Simulation summary

compound & symmetry & system & method & remark & result \\
\hline
La5RuIn2 & Pbam & - & r²SCAN & - & zz component of the Ru electric-field-gradient tensor in its principal axis system 14.2 ×10²¹ V/m²; EFG asymmetry parameter η at the Ru site 0.68; unsigned quadrupole coupling constant (QCC) of Ru 158 MHz; highest NQR transition frequency for Ru 44.2 MHz; zz component of the In electric-field-gradient tensor in its principal axis system -5.20 ×10²¹ V/m²; EFG asymmetry parameter η at the In site 0.68 \\
SrAuGa2Sn & Imm2 & - & LDA & - & E$_f$ -0.56 eV/atom \\
CsHI & Immm, orthorhombic & - & r²SCAN+rVV10 shifted to the HSE06 gap & - & refractive index extrapolated to infinite wavelength 1.66; ε$_{inf}$ 2.75; refractive index at 589 nm 1.69; long-wavelength birefringence 0.031; refractive-index anisotropy at 589 nm 0.032; ν$_d$ 27 \\
Tm4Zn5Ge6 & Cmc21 & - & r²SCAN & - & Ge 4p PDOS per atom integrated over occupied states 3.5; centre of gravity of the occupied Ge 4p states with respect to the Fermi energy -3.23 eV \\
Ce$_6$Mg$_{23}$Si & Fm$\bar{3}$m, cubic & - & r²SCAN & - & zz component of the Si electric-field-gradient tensor in its principal axis system 0.00 ×10²¹ V/m² \\
TlYSe$_2$ & R$\bar{3}$m, rhombohedral & - & r²SCAN+rVV10 & - & zz component of the Tl electric-field-gradient tensor in its principal axis system -6.20 ×10²¹ V/m²; EFG asymmetry parameter η at the Tl site 0.00; zz component of the Y electric-field-gradient tensor in its principal axis system 0.77 ×10²¹ V/m²; EFG asymmetry parameter η at the Y site 0.00; zz component of the Se electric-field-gradient tensor in its principal axis system 2.50 ×10²¹ V/m²; EFG asymmetry parameter η at the Se site 0.00 \\
SrLa$_2$PbO$_6$ & R$\bar{3}$, rhombohedral & - & SevenNet-l3i5 (machine-learned potential) & - & mean atomic volume 17.2 Å3/atom \\
BeCu$_2$SiS$_4$ & I$\bar{4}$2m, tetragonal & - & GGA-PBEsol & without LO-TO splitting & ω$_{max}$(Γ) 569 cm-1 \\
Si(001) with an AuGa overlayer & - & - & r²SCAN & - & interface energy 0.72 J m-2 \\
chalcopyrite-ordered Ga$_2$AsSb & - & - & GGA-PBEsol & - & calculated E$_{LUMO}$ − E$_{HOMO}$ 0.148 eV \\
Ag$_7$Al$_3$ & C2/m, monoclinic & under +1.5% shear between [001] and [010] & GGA-PBEsol & doubtful & density of electronic states g(E) within roughly 0.2 eV on either side of the Fermi level 0.238 states/eV per atom \\
Al2(B3O7)(OH) & Pnma & (100) surface, ending in H (out of O3H) over O, 2 Al, 2 O, 3 O (out of O3H) and 2 O & r²SCAN & - & energy of occupied surface states above the valence band maximum 0.43 eV; average surface stress (f$_{xx}$ + f$_{yy}$)/2 (positive in tension) -0.5 N/m \\
hexagonal Ga$_2$S$_3$ & - & C replacing S (site 3 of 3), site fraction 1/18 & HSE06 & doubtful: it includes the strain energy of another functional's geometry & ΔE$_{sub}$ 5.05 eV \\
InAl$_2$GaAsPSb$_2$ & P1, triclinic & (2,2) superlattice & GGA-PBEsol & doubtful & effective mass of electrons 0.07 mₑ \\
CuAl$_3$P$_2$Se$_2$ & P$\bar{4}$m2, tetragonal & selenium 3d core state, reference: 2H-NbSe2, in space group 194 & r²SCAN & - & binding energy relative to the valence band maximum 54.46 eV; core-level binding energy shift 1.36 eV; initial-state CLS 0.51 eV; final-state relaxation component of ΔBE 0.85 eV \\
interface between crystalline Nb$_3$Hf and ZrO$_2$, interfacial oxygen 7 nm⁻² & - & - & r²SCAN & a learned potential made the glass; this method failed its lab check & eWF 3.739 eV \\
AgIn$_4$Ga & I4/mcm, tetragonal & - & r²SCAN & - & Ag 4d partial density of states at the Fermi level per eV per Ag atom 0.059; In 5s partial density of states at the Fermi level per eV per In atom 0.14; In 5p partial density of states at the Fermi level per eV per In atom 0.28; Ga 4s partial density of states at the Fermi level per eV per Ga atom 0.11; Ga 4p partial density of states at the Fermi level per eV per Ga atom 0.25 \\
C$_6$H$_4$Cu$_2$N$_4$S$_2$ & P2$_1$/c, monoclinic & - & r²SCAN with spin–orbit coupling & The undoped crystal's own electrons and holes change the coefficient by 10 μV/K or more up to 10¹⁹ per cm³ at 900 K, and the second set's often at heavier doping and lower temperature too. Those values hang on the gap, and on giving electrons and holes the same relaxation time. r2SCAN usually makes a gap too narrow. HSE06 gives these bands a gap of 2.05 eV & intrinsic charge-carrier density (n$_i$, 600 K) 3.4e+16 cm⁻³; intrinsic charge-carrier density (n$_i$, 900 K) 1.6e+18 cm⁻³ \\
P & Pm, monoclinic & - & r²SCAN+rVV10 & - & average Bader charge of P 0.00 e \\
Na3LiF4 & Cmmm & - & r²SCAN & - & E_above_hull 38 meV per atom; cohesion energy 4.01 eV/atom; D$_{calc}$ 2.83 g cm⁻³ \\
Ni$_2$Ge$_3$O$_8$ & C2/m, monoclinic & - & r²SCAN+U and HSE06 & - & ε$_{inf}$ 3.77; ε$_{ion}$ 5.94; RI 1.94; linear birefringence 0.080; below-gap reflectance 0.103; electronic polarisability 15.2 Å³ per formula unit \\
HoZnIn & P6$_3$/mmc, hexagonal & - & r²SCAN & - & zz component of the Zn electric-field-gradient tensor in its principal axis system 5.33 ×10²¹ V/m²; EFG asymmetry parameter η at the Zn site 0.00; unsigned quadrupole coupling constant (QCC) of Zn 15.7 MHz; highest NQR transition frequency for Zn 4.71 MHz; zz component of the In electric-field-gradient tensor in its principal axis system 8.21 ×10²¹ V/m²; EFG asymmetry parameter η at the In site 0.00 \\
MgFeSnF6 & C2 & - & r²SCAN+U & - & E$_f$ -2.87 eV/atom \\
alpha-V$_3$S & - & - & r²SCAN & - & σ$_{abs}$/V for a small spherical nanoparticle in water at λ = 400–700 nm 10 μm²/μm³; σ$_{abs}$/V for a small spherical nanoparticle in water at λ = 700–1350 nm 3.1 μm²/μm³ \\